Calculated properties

tetragonal SnIn5Sr2 [I4mm] | r2SCAN | λ_dip (reflectance): 540 nm | reflectance at the dip: 60 %